Simulation summary

InGaO3 II
functional: r²SCAN
Δa/a0 in percent at a ΔV/V0 of 1%: 0.32
linear strain along c (%) per 1% increase in volume: 0.35

6R-lead iodide
functional: r²SCAN+rVV10
electron density-of-states effective mass: 0.54 m₀
effective density of states in the conduction band at room temperature: 9.9e+18 per cm³
energy of the next conduction band above the lowest one: 0.82 eV
hole effective mass: 1.0 m₀
density-of-states mass md* for holes: 1.1 m₀
Nv at room temperature: 3e+19 per cm³

Ta8Ir in I4/mmm, 193Ir Mössbauer spectrum
functional: r²SCAN
Ir Mössbauer isomer shift with respect to iridium metal: 1.19 mm/s

tetragonal Sc2AgAu in P4/mmm, No. 123
functional: r²SCAN
bare conduction-electron plasma energy Ep: 5.24 eV
lowest unscreened intraband plasma energy over electric-field directions: 5.10 eV
lowest bulk plasmon energy: 11.58 eV
LSPR quality factor −ε′/ε″ (λ = 633 nm): 0.47
total solar absorptance of an opaque surface: 42 %
luminous transmittance of a 10 nm thick film: 57 %

rhombohedral MgHgS2 in R3m, No. 160, p-type conduction
functional: r²SCAN with spin–orbit coupling
remark: The undoped crystal's own electrons and holes change the coefficient by 10 μV/K or more up to 10¹⁸ per cm³ at 900 K, and the second set's often at heavier doping and lower temperature too. Those values hang on the gap, and on giving electrons and holes the same relaxation time. r2SCAN usually makes a gap too narrow. HSE06 gives these bands a gap of 1.68 eV
S at carrier concentration 1e+18 cm⁻³ and T = 600 K: 675 μV K⁻¹
S at carrier concentration 1e+19 cm⁻³ and T = 600 K: 477 μV K⁻¹
S at carrier concentration 1e+20 cm⁻³ and T = 600 K: 282 μV K⁻¹
S at carrier concentration 1e+21 cm⁻³ and T = 600 K: 104 μV K⁻¹

monoclinic Sc8Ni2Rh in C2/m, No. 12
functional: r²SCAN
shear modulus: 31.1 GPa
elastic modulus (E): 83.0 GPa
Poisson coefficient: 0.33
ρ: 4.44 g/cm³
bulk modulus: 82.9 GPa
A^U: 0.24

hexagonal BaSrPt8B2 in P6/mmm, No. 191
functional: r²SCAN
perceptual lightness L*: 79
CIELAB red-green coordinate a*: -1
CIELAB b*: 5
C* (CIELAB color): 6

hexagonal TiMn2AlC2 in P63/mmc, No. 194
functional: r²SCAN
PDOS(EF) of titanium 3d orbitals per eV per atom of Ti: 0.62
PDOS(EF) of manganese 3d orbitals per eV per atom of Mn: 0.73
PDOS(EF) of aluminum 3p orbitals per eV per atom of Al: 0.14
PDOS(EF) of carbon 2p orbitals per eV per atom of C: 0.087

Sr2Fe2Si2C in C2/m
functional: r²SCAN with spin–orbit coupling
MAE density: 0.068 MJ/m³
MAE: 0.028 meV per magnetic atom

orthorhombic La3Zn in Immm, No. 71
functional: r²SCAN
La 5d electron count per atom (filled states): 2.4
occupied La 5d band center relative to the Fermi level: -1.00 eV
La 4f electron count per atom (filled states): 0.1
occupied La 4f band center relative to the Fermi level: -0.67 eV
Zn 3d electron count per atom (filled states): 9.9
occupied Zn 3d band center relative to the Fermi level: -7.09 eV

rhombohedral Ba4LuRe2O12 in R-3m, No. 166
functional: r²SCAN
remark: without LO-TO splitting
maximum zone-center phonon frequency (no LO-TO splitting): 835 cm-1

cubic Ba4ZnNb3O12 in Im-3m, No. 229
functional: r²SCAN
Nb quadrupolar asymmetry parameter ηQ: 0.00
Nb quadrupolar coupling magnitude: 95.5 MHz
highest-frequency Nb NQR line: 15.9 MHz